Computed values

Crystal & Symmetry & Method & Result \\
\hline
Sb2SiS5 & I4mm & r2SCAN+rVV10 & unit-cell volume (16 atoms) 404.8 Å³ \\
VCo2Ga & Fm-3m & r2SCAN & unit cell volume 187.0 Å³; number of formula units Z 4; volume per atom 11.69 Å³ \\
RbHg2Cl5 & P2_1/m & r2SCAN+rVV10 & volume of the conventional unit cell (Z = 2) 456.0 Å³ \\
rocksalt BaSe & Fm-3m & SCAN & volume of the conventional unit cell 294.5 Å³; number of atoms in the cell 8 \\
rocksalt LaAs & - & BLYP & unit-cell volume 250.6 Å³; number of atoms in the cell 8 \\
V2Co & I4/mcm & MACE-MPA-0 (machine-learned potential) & unit cell volume (12 atoms) 149.6 Å³; volume per atom 12.47 Å³ \\
Y3Pt4Ge4 & Immm & r2SCAN & unit cell volume 409.0 Å³; number of atoms in the cell 22; volume per atom 18.59 Å³ \\
RhAl3 & P4/nmm & r2SCAN & volume of the conventional unit cell 119.0 Å³; number of atoms in the cell 8 \\
BeZn4Se2Te3 & Cm & SevenNet-l3i5 (machine-learned potential) & unit cell volume (20 atoms) 516.3 Å³ \\
Er6Cu2Al & Immm & r2SCAN & unit cell volume 885.6 Å³; number of formula units Z 4 \\
Ge4SSe3 & Pm & rVV10 & unit cell volume 195.2 Å³; number of formula units Z 1; volume per atom 24.39 Å³ \\
Sn2Si11C & Imm2 & PBEsol & unit cell volume 562.5 Å³; number of formula units Z 2 \\
Tm6In2B & Fm-3m & r2SCAN & volume of the conventional unit cell 918.4 Å³; number of formula units Z 4; volume per atom 25.51 Å³ \\
B19 MoRh & Pmma & r2SCAN & volume of the unit cell 58.11 Å³; number of formula units Z 2; volume per atom 14.53 Å³ \\
NbWSe4 & Pmmn & PBE+D3(BJ) & unit cell volume (Z = 2) 245.3 Å³ \\
WPdGe2 & P21 & PBE & unit-cell volume (8 atoms) 126.6 Å³; volume per atom 15.83 Å³ \\